DFT results

B3LYP predicts that Sr-åkermanite (strontium magnesium disilicate) has a unit cell volume (Z = 2) of 339.8 Å³. PBEsol gives Al5InSb6 (space group P31m) a conventional cell volume (Z = 1) of 359.5 Å³. MACE-MPA-0 (machine-learned potential) predicts that Ga2AlB2P5 (space group Cm) has a unit cell volume of 335.0 Å³, a number of atoms in the cell of 20 and a volume per atom of 16.75 Å³. PET-OMat-S (machine-learned potential) predicts that NiCuAl2 (space group P4/mmm) has a unit cell volume of 50.31 Å³ and a number of atoms in the cell of 4. r2SCAN predicts that Ni3PS (space group P2_1/m) has a unit cell volume of 136.8 Å³ and a number of atoms in the cell of 10. r2SCAN gives MnNi3Zn2 (space group P4/mmm) a volume of the unit cell of 71.04 Å³ and a number of atoms in the cell of 6. r²SCANh predicts that AgAuO2 (space group P2_1/c) has a volume of the conventional unit cell of 115.1 Å³, a number of formula units Z of 2 and a volume per atom of 14.39 Å³. PBEsol predicts that sodium selenide (space group Pn-3m) has a unit cell volume of 241.9 Å³, a number of atoms in the cell of 6 and a volume per atom of 40.31 Å³. r2SCAN predicts that CuAl2-type Zr2Rh has a cell volume of 238.5 Å³ and a number of formula units Z of 4. r²SCAN+rVV10 predicts that Tl2ScInS4 (space group R-3m) has a volume of the conventional unit cell (hexagonal axes) of 560.2 Å³ and a number of atoms in the cell of 24. PBEsol gives MgZnO2 (space group R-3m) a unit cell volume (hexagonal axes) of 114.5 Å³ and a number of atoms in the cell of 12. r²SCAN+rVV10 gives (C12H14N2)Cl2 (space group P-1) a unit cell volume (30 atoms) of 291.6 Å³. MACE-MPA-0 (machine-learned potential) predicts that ZrHfO4 (space group R-3m) has a unit cell volume (hexagonal axes) of 200.9 Å³ and a number of atoms in the cell of 18. PBEsol gives Zr5Ge (space group P-62m) a volume of the unit cell of 125.4 Å³, a number of atoms in the cell of 6 and a volume per atom of 20.90 Å³. r2SCAN gives alpha-uranyl oxide (space group P-3m1) a unit cell volume of 51.14 Å³ and a number of formula units Z of 1. PBE gives CdZnSeTe (space group Pm) a volume of the unit cell of 237.0 Å³ and a number of formula units Z of 2. r2SCAN gives NaPdCu2ZnBi (space group Cm) a volume of the unit cell (12 atoms) of 199.8 Å³. LDA gives Ba2SrAu3O6 (space group C2/m) a volume of the conventional unit cell (24 atoms) of 496.0 Å³ and a volume per atom of 20.66 Å³. r2SCAN gives Cu2CdGeSe3S (space group Cm) a cell volume of 355.4 Å³, a number of formula units Z of 2 and a volume per atom of 22.21 Å³. GFN1-xTB (tight binding) predicts that In5PAs4 (space group Imm2) has a unit cell volume of 555.1 Å³ and a number of formula units Z of 2. r²SCAN+rVV10 predicts that La3Te5 (space group P6_3/mcm) has a conventional cell volume of 522.9 Å³, a number of formula units Z of 2 and a volume per atom of 32.68 Å³. PBEsol gives niobium arsenide (space group I4_1md) a volume of the unit cell (8 atoms) of 137.2 Å³ and a volume per atom of 17.15 Å³. SevenNet-l3i5 (machine-learned potential) predicts that bismuth tantalate (space group Cmmm) has a volume of the unit cell (Z = 2) of 174.4 Å³. PBEsol predicts that HgAt (space group F-43m) has a unit-cell volume of 374.6 Å³, a number of formula units Z of 4 and a volume per atom of 46.82 Å³.